Simulation summary

According to rev-vdW-DF2, AuS2I in C2221, orthorhombic has a unit cell volume (16 atoms) of 472.2 Å³.
At the DFT (r2SCAN) level, GaZrSb in Cmcm, orthorhombic shows a unit cell volume (12 atoms) of 256.8 Å³ and a volume per atom of 21.40 Å³.
At the rev-vdW-DF2 level, ordered MoSe0.5Te1.5 in P3m1, trigonal shows a unit cell volume of 144.3 Å³ and a number of atoms in the cell of 6.
According to DFT (PBE), Au2Ba in Pnma, orthorhombic has a unit cell volume of 362.2 Å³ and a number of atoms in the cell of 12.
At the DFT (r2SCAN) level, InNbHfC in P-3m1, trigonal shows a unit cell volume of 133.4 Å³, a number of atoms in the cell of 8 and a volume per atom of 16.68 Å³.
According to Stillinger-Weber (force field), ZnCd3Se3Te in Cm, monoclinic has a unit cell volume of 445.4 Å³ and a number of formula units Z of 2.
According to DFT (r2SCAN), ordered In0.8Al0.1Ga0.1P0.6Sb0.4 in C2, monoclinic has a unit cell volume (40 atoms) of 1123 Å³.
At the DFT-LDA level, NiTi3Si4 in Pmc21, orthorhombic shows a unit cell volume (16 atoms) of 216.9 Å³.
At the DFT (r2SCAN) level, RuFeP4 in P2/m, monoclinic shows a unit cell volume of 81.78 Å³, a number of atoms in the cell of 6 and a volume per atom of 13.63 Å³.
According to HISS+SOC, PdNi3Ba2P8 in P-4m2, tetragonal has a unit cell volume of 248.3 Å³ and a number of atoms in the cell of 14.
According to HSE12, CdZn2Co6Si3 in Cmmm, orthorhombic has a unit cell volume (24 atoms) of 270.5 Å³.
At the SevenNet-0 (machine-learned potential) level, magnesium arsenide in Pn-3m, cubic shows a unit cell volume (10 atoms) of 240.8 Å³.
At the r²SCAN+U level, CoAs2Te2O10 in P-1, triclinic shows a unit cell volume of 168.3 Å³ and a number of atoms in the cell of 15.
According to DFT (r2SCAN), Rh2TeS2 in Pbcn has a unit cell volume of 358.2 Å³ and a number of formula units Z of 4.
At the rev-vdW-DF2 level, wolframite-type magnesium tungsten oxide shows a unit cell volume of 132.8 Å³, a number of atoms in the cell of 12 and a volume per atom of 11.07 Å³.
At the DFT (r2SCAN) level, In4NiYb in Cmcm, orthorhombic shows a unit cell volume of 525.1 Å³ and a number of formula units Z of 4.
According to r²SCAN+rVV10, Ti10CdIn in C2/m has a unit cell volume of 421.9 Å³ and a number of atoms in the cell of 24.
According to r²SCAN+rVV10, AuBa in Pnma, orthorhombic has a unit cell volume (Z = 4) of 260.5 Å³.
At the DFT (r2SCAN) level, Pt4IrCe2Si3 in Ibam, orthorhombic shows a unit cell volume (40 atoms) of 721.6 Å³.
At the Stillinger-Weber (force field) level, Hg2Cd5SeTe6 in Imm2, orthorhombic shows a unit cell volume (Z = 2) of 922.2 Å³.
At the DFT (r2SCAN) level, MgYZn2In in F222 shows a unit cell volume of 1252 Å³ and a number of formula units Z of 12.
At the B3PW91 level, KCsNH5 in Cm, monoclinic shows a unit cell volume of 305.4 Å³, a number of formula units Z of 2 and a volume per atom of 19.09 Å³.
According to GFN1-xTB (tight binding), GaAlPAs in Cm has a unit cell volume (8 atoms) of 177.4 Å³.
At the r²SCAN+rVV10 level, Nb4TiTe8 in P63/mmc, hexagonal shows a unit cell volume of 665.9 Å³ and a number of formula units Z of 2.
According to r²SCAN+rVV10, EuTlBr3 in Cmcm, orthorhombic has a unit cell volume of 678.0 Å³ and a number of formula units Z of 4.
According to DFT (r2SCAN), Sc2GeO5 in I41/amd has a unit cell volume (Z = 4) of 424.2 Å³.
According to DFT (PBEsol), CuAgCo in P3m1, trigonal has a unit cell volume of 38.87 Å³, a number of formula units Z of 1 and a volume per atom of 12.96 Å³.
According to rev-vdW-DF2, SiS2 in Pna21 has a unit cell volume of 256.6 Å³ and a number of formula units Z of 4.
At the DFT (r2SCAN) level, SnNbNi2 in Fm-3m, cubic shows a unit cell volume (16 atoms) of 232.5 Å³.
At the vdW-DF3-opt2 level, double perovskite WCdBa2O6 in Fm-3m, cubic shows a unit cell volume of 589.4 Å³ and a number of atoms in the cell of 40.
At the PET-OMat-S+D3(BJ) (machine-learned potential) level, HInO2 in Pmn21, orthorhombic shows a unit cell volume (Z = 2) of 81.76 Å³.
According to MACE-MPA-0 (machine-learned potential), bismuth oxyselenide in I4/mmm, tetragonal has a unit cell volume of 190.6 Å³ and a number of atoms in the cell of 10.